Simulation summary

We ran DFT-r2SCAN on CaLaZn2Si2 (space group P-3m1) and found that its plasma energy is 2.65 eV, its RMS Fermi velocity is 3.67 ×10⁵ m/s, its ρ0 × λ is 28.2 ×10⁻¹⁶ Ω m², its smallest principal plasma frequency is 1.45 eV, its largest intraband plasma frequency is 3.08 eV and its resistivity–mean free path product along the best axis is 21.3 ×10⁻¹⁶ Ω m². We ran DFT-r2SCAN on YAuGa4 (space group Cmcm) and found that its N(EF) is 0.31 per eV per atom. When tetragonal MnTa3 (space group P4/mmm) is calculated with DFT-r2SCAN, the orbital-resolved DOS at EF for Ta 5d (eV⁻¹ per Ta atom) is 0.54 and the orbital-resolved DOS at EF for Mn 3d (eV⁻¹ per Mn atom) is 0.39. We ran r2SCAN + SOC on Sb4O5Br2 (space group P21/c) and found that its spin-splitting energy ΔE (VB) is 0.00 meV, its valence-band spin-splitting strength αv is 0.00 eV Å, its conduction-electron spin splitting is 0.00 meV and its coefficient α of the linear-in-k spin splitting in the conduction band is 0.00 eV Å. When hexagonal dipotassium diselenide (space group P6_3/mmc) is calculated with DFT (LDA), the minimum optical phonon frequency ω_min at the Γ point (imaginary modes negative) is 44.65 cm⁻¹. We ran r2SCAN with HSE06 band edges on F_Se in monoclinic CuSrSbOSe2 (space group P2_1/m) (site 2e at 0.58 0.25 0.71) and found that its number of unpaired electrons in the +1 charge state is 0.00, its number of unpaired electrons in the -1 charge state is 0.00, its number of unpaired electrons in the -2 charge state is 1 and its number of unpaired electrons in the -3 charge state is 0.00. When trigonal W2TeSe3 (space group P3m1) is calculated with r2SCAN+rVV10, the calculated direct band gap deformation potential ∂Eg,dir/∂ln V is -1.36 eV and the hydrostatic bulk modulus is 38.7 GPa. When rhombohedral CuPt2Co (space group R-3m) is calculated with DFT-r2SCAN, the N(EF) is 0.75 per eV per atom. We ran MACE-MPA-0 (machine-learned potential) on Hf2ZrO (space group Cc) and found that its incompressibility is 163 GPa. We ran DFT-r2SCAN on the tetragonal Cu2YO4(211) surface (space group I4_1/a) (outermost layer Cu, subsurface O) and found that its vacuum work function is 4.98 eV. We ran r2SCAN+rVV10 on Tl2Pb2S3 (space group C2/m) and found that its hole effective mass mh* harmonically averaged over directions is 0.215 m_0. We ran DFT-r2SCAN on Zn4MoN4 (space group P-421m) and found that its cell volume per atom is 12.4 Å³/atom. We ran r2SCAN+rVV10 on monoclinic Cs2H2TeSe (space group Pm) and found that its cell volume per atom is 35.0 Å³/atom. When orthorhombic silicon diphosphide (space group Pnma) (at 300 K) is calculated with r2SCAN+rVV10, the frequency below which phonons contribute 50% of κL in 100 nm grains is 113 cm⁻¹ and the frequency below which phonons contribute 90% of κL in 100 nm grains is 209 cm⁻¹. When tetragonal NbZr2Si2 (space group P4/mbm) is calculated with DFT-r2SCAN, the nearest-neighbour spacing d(Si–Si) is 2.42 Å, the distance between the nearest zirconium and silicon atoms is 2.70 Å and the distance between the nearest niobium and silicon atoms is 2.72 Å. When monoclinic bismuth diselenide (space group C2/m) is calculated with r2SCAN shifted to the HSE06 gap + SOC, the calculated absorption threshold measured from the band-gap energy is 0.33 eV, the threshold energy for direct absorption of 10 per micrometer is 1.04 eV, the direct absorption coefficient at 589 nm is 39 per μm and the ideal PCE at 0.5 μm absorber thickness (direct transitions only) is 8.9 %. We ran DFT-r2SCAN on orthorhombic NiCaSi2 (space group Cmcm) and found that its imaginary part of the dielectric constant due to interband transitions at 0.5 eV is 33, its imaginary part of the dielectric constant due to interband transitions at 0.75 eV is 23, its imaginary part of the dielectric constant due to interband transitions at 1 eV is 23, its imaginary part of the dielectric constant due to interband transitions at 1.25 eV is 15, its imaginary part of the dielectric constant due to interband transitions at 1.5 eV is 12 and its imaginary part of the dielectric constant due to interband transitions at 2 eV is 9.5. When Ge on Zr's site next to Sc on Zr's site in monoclinic ZrO2 (space group P21/c) is calculated with DFT-HSE06, the metastable (1-/2-) double acceptor level above the valence band is 4.03 eV, the metastable (1-/2-) double acceptor level below the conduction band is 1.18 eV, the metastable (2-/3-) triple acceptor level above the valence band is 3.68 eV and the metastable (2-/3-) triple acceptor level below the conduction band is 1.52 eV. We ran DFT-r2SCAN on UReB3 (space group P63/mmc) and found that its free-carrier plasma energy without interband screening is 2.21 eV, its smallest eigenvalue of the unscreened plasma frequency tensor is 1.50 eV, its lowest plasmon excitation energy is 19.85 eV, its percentage of solar radiation absorbed by an opaque slab is 46 %, its light transmittance τv of a 10 nm layer is 20 % and its spectral width of the hyperbolic regime is 0.00 eV. When orthorhombic NbBa2O3N (space group Immm) is calculated with DFT-r2SCAN, the number of 2p electrons per nitrogen atom in filled states is 4.3 and the band center ε_2p − E_VBM of occupied N states is -1.73 eV. When F-43m VFeSb(110) on Pm-3m Ca3SnO(110) is calculated with r2SCAN+rVV10, the work of separation (WoS) is 1.36 J m⁻², the shortest nearest-neighbour distance across the interface is 2.51 Å and the interfacial dipole shift is 2.21 eV. We ran HSE06+D3 on rhombohedral titanium(II) fluoride (space group R3m) and found that its calculated lowest direct bandgap is 2.301 eV. We ran DFT-r2SCAN on orthorhombic Al3RhMg (space group Pnma) and found that its Vzz at the Mg nucleus is 1.11 ×10²¹ V/m², its ηQ(Mg) is 0.19, its abs(CQ) for Mg is 5.35 MHz, its frequency of the uppermost Mg NQR line is 1.59 MHz, its Vzz at the Rh nucleus is -6.51 ×10²¹ V/m² and its ηQ(Rh) is 0.68. When monoclinic Pu2KO7 (space group Pm) is calculated with r2SCAN+U, the Vzz at the K nucleus is 1.54 ×10²¹ V/m², the ηQ(K) is 0.29, the abs(CQ) for K is 2.24 MHz and the frequency of the uppermost K NQR line is 1.14 MHz.